Computed values

tetragonal TaMn2Fe5 [#139]; r2SCAN; mean Ta Bader volume: 14.2 Å^3; mean Mn Bader volume: 12.5 Å^3; mean Fe Bader volume: 12.9 Å^3
RbSrHgBi [F-43m]; r2SCAN+rVV10; mean Rb Bader volume: 25.7 Å^3; mean Sr Bader volume: 23.0 Å^3; mean Hg Bader volume: 38.8 Å^3; mean Bi Bader volume: 53.9 Å^3
triclinic C22H26N4O2S2 [#2]; r2SCAN+rVV10; mean C Bader volume: 9.3 Å^3; mean H Bader volume: 6.0 Å^3; mean O Bader volume: 18.2 Å^3; mean N Bader volume: 13.2 Å^3; mean S Bader volume: 32.3 Å^3
orthorhombic TaNbGa2 [#26]; r2SCAN; mean Ta Bader volume: 16.7 Å^3; mean Nb Bader volume: 15.8 Å^3; mean Ga Bader volume: 16.5 Å^3
rhombohedral MgMn3Cl8 [#166]; r2SCAN+U+rVV10; mean Mg Bader volume: 5.5 Å^3; mean Mn Bader volume: 11.2 Å^3; mean Cl Bader volume: 29.0 Å^3
fassinaite (Pb2(CO3)(S2O3)); r2SCAN; mean Pb Bader volume: 21.6 Å^3; mean C Bader volume: 3.0 Å^3; mean S Bader volume: 16.7 Å^3; mean O Bader volume: 14.3 Å^3
monoclinic Ni2ScTe3 [#11]; r2SCAN+rVV10; mean Ni Bader volume: 14.1 Å^3; mean Sc Bader volume: 11.3 Å^3; mean Te Bader volume: 34.6 Å^3
monoclinic Ba6Sb2PSe [#14]; r2SCAN+rVV10; mean Ba Bader volume: 34.5 Å^3; mean Sb Bader volume: 65.3 Å^3; mean P Bader volume: 42.5 Å^3; mean Se Bader volume: 42.8 Å^3
orthorhombic KSn3As3 [#62]; r2SCAN+rVV10; mean K Bader volume: 22.3 Å^3; mean Sn Bader volume: 26.8 Å^3; mean As Bader volume: 33.3 Å^3
Y5Ir2Te2 [Cmce]; r2SCAN+rVV10; mean Y Bader volume: 16.4 Å^3; mean Ir Bader volume: 33.5 Å^3; mean Te Bader volume: 41.6 Å^3
rhombohedral MgZr3Co8 [#160]; r2SCAN; mean Mg Bader volume: 5.5 Å^3; mean Zr Bader volume: 13.9 Å^3; mean Co Bader volume: 14.6 Å^3
hexagonal LaHg2 [#191]; r2SCAN; mean La Bader volume: 23.7 Å^3; mean Hg Bader volume: 27.9 Å^3